* orthorhombic Tb4GeSi3(1 1 1) surface (Pmm2, #25): r2SCAN meta-GGA surface energy 1.15 J/m2
* hexagonal zirconium tantalum gallium carbide ZrTa2GaC2(10-11) surface (P6_3/mmc, #194): r2SCAN meta-GGA surface energy 2.30 J/m2
* orthorhombic BeSiP2(0 1 0) surface (Pna2_1, #33): r²SCAN+rVV10 surface energy 1.21 J/m2
* tetragonal molybdenum cobalt zinc germanide Mo3Co4ZnGe4(1 1 0) surface (I-42m, #121), no spin: r²SCAN+rVV10 (remark: may be polar) surface energy 2.68 J/m2
* orthorhombic yttrium copper sulfide YCuS2(1 0 0) surface (Pnma, #62), CuS termination above Y: r2SCAN meta-GGA surface energy 0.64 J/m2
* rhombohedral silver tin chloride AgSnCl3(10-10) surface (R-3, #148), 4.1 Å film: PET-MAD-S 1.6 (machine-learned potential) surface energy 0.08 J/m2
* trigonal lead niobium oxide PbNb2O6(0001) surface (P-31c, #163): r2SCAN meta-GGA surface energy 0.29 J/m2
* orthorhombic zirconium platinum silicide Zr2PtSi2(1 1 0) surface (Immm, #71): r2SCAN meta-GGA surface energy 2.05 J/m2
* triclinic Ta-W-Mo compound Ta3W2Mo2(0 0 1) surface (P-1, #2), 11.9 Å film: r²SCAN+rVV10 surface energy 3.81 J/m2
* orthorhombic Ti-Cu-Ga-Al compound Ti4CuGa7Al4(1 1 1) surface (Immm, #71): r2SCAN meta-GGA surface energy 1.07 J/m2
* Sc8RuAg2 (C2/m), (31-1) surface: r2SCAN meta-GGA surface energy 1.28 J/m2
* BaNb2V2O11 (R-3m), (0001) surface, ending in half a plane of Ba over O: r2SCAN meta-GGA surface energy 0.54 J/m2
* tetragonal Hf-Nb-Ga compound Hf2NbGa(1 1 0) surface (P4/mmm, #123), 4.9 Å film: r2SCAN meta-GGA surface energy 1.90 J/m2
* rhombohedral Ag-Al compound Ag5Al3(11-20) surface (R3m, #160), 7.3 Å film: HISS (remark: doubtful: it includes the strain energy of another functional's geometry) surface energy 0.94 J/m2
* chalcopyrite ZnSnN2(1 1 0) surface, 5.0 Å film: DFT (PBEsol) surface energy 1.65 J/m2
* tetragonal barium hafnium titanium oxide Ba2HfTiO6(1 0 1) surface (P4mm, #99): r²SCAN+rVV10 surface energy 1.58 J/m2